Simulation summary

We ran r2SCAN meta-GGA on Ca2Ga2Sn (Cmmm) and found that its formation energy is -0.56 eV per atom.
We ran r2SCAN meta-GGA on Au$_6$SnSb (Fm$\bar{3}$m, no. 225) and found that its formation energy is 0.08 eV per atom.
When Cu$_6$TiNbTe$_8$ (P$\bar{4}$m2, no. 115) is calculated with r²SCAN+rVV10, the formation energy is -0.35 eV per atom.
We ran r²SCAN+U on V$_3$O$_5$F (P$\bar{1}$, no. 2) and found that its formation energy is -2.61 eV per atom.
When UPb (Pm-3m) is calculated with r2SCAN meta-GGA, the formation energy is -0.03 eV per atom. As measured, UPb (phase not stated) has a formation enthalpy of -37.6 kJ/mol (298 K).
We ran r2SCAN meta-GGA on Ag2O(SeO4) (Pnnm) and found that its formation energy is -0.38 eV per atom.
We ran r2SCAN meta-GGA on HfCrAs (Pnma) and found that its formation energy is -0.69 eV per atom.
When HfZr2NbSe8 (P2/m) is calculated with PET-OMat-S (machine-learned potential) (remark: doubtful: it includes the strain energy of another functional's geometry), the formation energy is -1.18 eV per atom.